Simulation summary

1. C12H10Cl2HgN2O4 (space group P-1): LMBJ calculated direct gap Eg,dir 3.686 eV
2. Cd4Zn4S5Se3 (space group P3m1): SCAN+rVV10 calculated direct gap Eg,dir 0.976 eV